Simulation summary

| compound | space group | method | result |
|---|---|---|---|
| MgGa5 | #8 | DFT-r2SCAN | states at the Fermi level per eV per atom of its element (Ga 4s) 0.10; states at the Fermi level per eV per atom of its element (Ga 4p) 0.29 |
| Ca3Au4Al4 | #71 | DFT-r2SCAN | states at the Fermi level per eV per atom of its element (Ca 3d) 0.40; states at the Fermi level per eV per atom of its element (Au 5d) 0.061; states at the Fermi level per eV per atom of its element (Al 3p) 0.41 |
| CaIrInSn | Amm2 | DFT-r2SCAN | states at the Fermi level per eV per atom of its element (Ca 3d) 0.25; states at the Fermi level per eV per atom of its element (Ir 5d) 0.42; states at the Fermi level per eV per atom of its element (In 5s) 0.044; states at the Fermi level per eV per atom of its element (In 5p) 0.35; states at the Fermi level per eV per atom of its element (Sn 5s) 0.032; states at the Fermi level per eV per atom of its element (Sn 5p) 0.38 |
| kappa-Zr9Mo4S | - | DFT-r2SCAN | states at the Fermi level per eV per atom of its element (Zr 4d) 0.88; states at the Fermi level per eV per atom of its element (Mo 4d) 0.60; states at the Fermi level per eV per atom of its element (S 3p) 0.043 |
| Ti3VS6 | #148 | DFT-r2SCAN | states at the Fermi level per eV per atom of its element (Ti 3d) 1.08; states at the Fermi level per eV per atom of its element (V 3d) 0.45; states at the Fermi level per eV per atom of its element (S 3p) 0.090 |
| BaMg9In3 | #12 | DFT-r2SCAN | states at the Fermi level per eV per atom of its element (Ba 5d) 0.71; states at the Fermi level per eV per atom of its element (In 5s) 0.068; states at the Fermi level per eV per atom of its element (In 5p) 0.38 |
| MgZrZn6 | #38 | DFT-r2SCAN | states at the Fermi level per eV per atom of its element (Zr 4d) 1.22; states at the Fermi level per eV per atom of its element (Zn 3d) 0.009 |
| Ti6TaIr5 | #65 | DFT-r2SCAN | states at the Fermi level per eV per atom of its element (Ti 3d) 0.51; states at the Fermi level per eV per atom of its element (Ta 5d) 0.23; states at the Fermi level per eV per atom of its element (Ir 5d) 0.33 |